Calculated properties

| Compound | Symmetry | Theory | Formation energy [eV per atom] |
|---|---|---|---|
| tetragonal CHfV$_{2}$ | I4/mmm, #139 | DFT (r2SCAN) | -0.48 |
| orthorhombic Ba$_{2}$PtSi$_{3}$ | Fmmm, #69 | DFT (r2SCAN) | -0.75 |